PtPdSr₂O₆ (R3̄, #148) by r²SCAN → unit cell volume (hexagonal axes, 30 atoms) 372.9 Å³, volume per atom 12.43 Å³